DFT results

Q: What does r2SCAN meta-GGA give for CsUO2(NO3)3 (cesium uranyl trinitrate) in R-3c, no. 167?
A: The ratio of bulk to shear moduli (K/G) is 3.57, the longitudinal acoustic velocity is 2.03 km/s, the transverse elastic wave velocity v_t is 0.92 km/s, the Debye sound velocity v_D is 1.03 km/s, the Debye temperature T_D is 121 K and the minimum phonon thermal conductivity is 0.33 W/mK.